HfZr4O10 (space group I4/m, No. 87) by DFT (r2SCAN) → unit-cell volume 328.3 Å³, number of formula units Z 2
hexagonal Pd2Ge by DFT (LDA) → unit-cell volume 129.4 Å³, number of formula units Z 3
Zr3WIn2C2 (space group P3m1, No. 156) by DFT (r2SCAN) → unit-cell volume 138.0 Å³, number of formula units Z 1
BaCa3Zn2 (space group P4mm, No. 99) by PET-OMat-S (machine-learned potential) → unit-cell volume 201.0 Å³, number of formula units Z 1
NaS (disodium disulfide) (space group Pm-3m, No. 221) by PET-MAD-S 1.6 (machine-learned potential) → unit-cell volume 37.97 Å³, number of atoms in the cell 2
Ba2SrO3 (space group Immm, No. 71) by PBEsol+D3(BJ) → unit-cell volume (12 atoms) 228.5 Å³
Ba2OTe (space group P4/nmm, No. 129) by MACE-MPA-0+D3(BJ) (machine-learned potential) → unit-cell volume (8 atoms) 256.2 Å³
Cu3AgBr4 (space group Pm-3m, No. 221) by GFN1-xTB (tight binding) → unit-cell volume (8 atoms) 170.9 Å³
Ag2S (space group Cmcm) by DFT (PBEsol) → unit-cell volume (12 atoms) 232.3 Å³
Y2GaAl (space group P4/mmm, No. 123) by optB88-vdW → unit-cell volume 92.49 Å³, number of atoms in the cell 4
Mg2VO3 (space group Cm, No. 8) by DFT (r2SCAN) → unit-cell volume 342.4 Å³, number of formula units Z 6, volume per atom 9.510 Å³
EuO(OH) (europium oxide hydroxide) (space group P21/m, No. 11) by DFT (r2SCAN) → unit-cell volume (8 atoms) 94.64 Å³, volume per atom 11.83 Å³